Calculated properties

When CuAl2Si (P63/mmc) is calculated with r2SCAN (remark: without LO-TO splitting), the highest Γ-point phonon frequency is 323 1/cm.
We ran r2SCAN on tetragonal ZnAgPd (I4mm, No. 107) (remark: without LO-TO splitting) and found that its highest Γ-point phonon frequency is 194 1/cm.
We ran PBEsol on tetragonal Al2SnFe3 (P4/mmm, No. 123) (remark: without LO-TO splitting) and found that its highest Γ-point phonon frequency is 336 1/cm.
When monoclinic Ga2AuAg3La2Mg2 (C2, No. 5) is calculated with r2SCAN (remark: without LO-TO splitting), the highest Γ-point phonon frequency is 241 1/cm.
When cubic PdCo3C (Pm-3m, No. 221) is calculated with HSE06 (remark: without LO-TO splitting), the highest Γ-point phonon frequency is 700 1/cm.
When cubic ZrSi (Fm-3m, No. 225) is calculated with r2SCAN (remark: without LO-TO splitting), the highest Γ-point phonon frequency is 350 1/cm.
When Rb3CuI2 (Immm) is calculated with MACE-MPA-0 (machine-learned potential) (remark: without LO-TO splitting), the highest Γ-point phonon frequency is 80 1/cm.
We ran MACE-MPA-0 (machine-learned potential) on tetragonal InTi (P4/mmm, No. 123) (at the lattice parameters of MnIn) (remark: without LO-TO splitting) and found that its highest Γ-point phonon frequency is 273 1/cm.
When cubic AgCu4Au (F-43m, No. 216) is calculated with PET-OMat-S (machine-learned potential) (remark: without LO-TO splitting), the highest Γ-point phonon frequency is 322 1/cm.
When trigonal Pb2TeCl2 (P-3m1, No. 164) is calculated with LDA (remark: without LO-TO splitting), the highest Γ-point phonon frequency is 182 1/cm.
When YNi4GaAl2 (R-3m) is calculated with HSE06 (remark: without LO-TO splitting), the highest Γ-point phonon frequency is 342 1/cm.
We ran r2SCAN+U on monoclinic VO4Se (P21/c, No. 14) (remark: without LO-TO splitting) and found that its highest Γ-point phonon frequency is 897 1/cm.
When Sc3BiO (Pm-3m) is calculated with PBEsol (remark: without LO-TO splitting), the highest Γ-point phonon frequency is 409 1/cm.
When tetragonal Zn4MgSSe4 (I-4m2, No. 119) (under uniaxial strain of +2% in the [001] direction, other dimensions fixed) is calculated with PBEsol (remark: without LO-TO splitting), the highest Γ-point phonon frequency is 335 1/cm.
When rhombohedral Ga2O6BrCl (R3m, No. 160) is calculated with PBEsol (remark: without LO-TO splitting), the highest Γ-point phonon frequency is 896 1/cm.
We ran PET-OMat-S+D3(BJ) (machine-learned potential) on ZnTeO4 (P2/c) (remark: without LO-TO splitting) and found that its highest Γ-point phonon frequency is 748 1/cm.
We ran PET-OMAD-S (machine-learned potential) on RuAl7 (Cmmm) (remark: without LO-TO splitting) and found that its highest Γ-point phonon frequency is 362 1/cm.
When tetragonal AuNa2H5 (I4mm, No. 107) is calculated with PBEsol (remark: without LO-TO splitting), the highest Γ-point phonon frequency is 2012 1/cm.
When trigonal PbLi2Se2 (P-3m1, No. 164) is calculated with PBEsol (remark: without LO-TO splitting), the highest Γ-point phonon frequency is 324 1/cm.
When Heusler InPd2Sc (Fm-3m, No. 225) is calculated with HSE06 (remark: without LO-TO splitting), the highest Γ-point phonon frequency is 210 1/cm.
When tetragonal Au6PdZn (I4/mmm, No. 139) (at the lattice parameters of CdPdAu6) is calculated with PET-MAD-S 1.6 (machine-learned potential) (remark: without LO-TO splitting), the highest Γ-point phonon frequency is 157 1/cm.
When cubic InRhTiMg (F-43m, No. 216) is calculated with PBEsol (remark: without LO-TO splitting), the highest Γ-point phonon frequency is 313 1/cm.
When rhombohedral AuFeF6 (R-3, No. 148) (-1.6% equibiaxial strain in (10-10)) is calculated with PBEsol (remark: without LO-TO splitting), the highest Γ-point phonon frequency is 510 1/cm.
When tetragonal MoW2Si2 (P4/mbm, No. 127) is calculated with PET-OMat-S (machine-learned potential) (remark: without LO-TO splitting), the highest Γ-point phonon frequency is 466 1/cm.
We ran r2SCAN on L12 Ni3Fe (remark: without LO-TO splitting) and found that its highest Γ-point phonon frequency is 291 1/cm.
When orthorhombic MgBaO2 (Cmcm, No. 63) is calculated with r2SCAN (remark: without LO-TO splitting), the highest Γ-point phonon frequency is 666 1/cm.
When monoclinic Ga2CoRh3 (P2/m, No. 10) is calculated with SevenNet-l3i5 (machine-learned potential) (remark: without LO-TO splitting), the highest Γ-point phonon frequency is 221 1/cm.
We ran r2SCAN+D4 on BiGaO3 (Pcca) (remark: without LO-TO splitting) and found that its highest Γ-point phonon frequency is 745 1/cm.
When trigonal Sn3Pb3S2Se4 (P-3m1, No. 164) (under uniaxial strain of +2.25% in the [1-100] direction, other dimensions fixed) is calculated with SG4 (remark: without LO-TO splitting), the highest Γ-point phonon frequency is 220 1/cm.
We ran PET-MAD-S 1.6 (machine-learned potential) on tetragonal VNbSe5 (P4/nmm, No. 129) (remark: without LO-TO splitting) and found that its highest Γ-point phonon frequency is 400 1/cm.
We ran PET-MAD-S 1.6+D3(BJ) (machine-learned potential) on triclinic InHSe (P-1, No. 2) (remark: without LO-TO splitting) and found that its highest Γ-point phonon frequency is 4340 1/cm.
We ran SevenNet-l3i5 (machine-learned potential) on MnCuGa (P63/mmc) (remark: without LO-TO splitting) and found that its highest Γ-point phonon frequency is 244 1/cm.